{"compound": "Ta2Ge", "space_group": "I4/mmm", "system": "with the lattice vectors of Ta2Sn", "method": "DFT (PBEsol)", "lowest zone-center optical phonon frequency (negative if imaginary) [1/cm]": 131.1}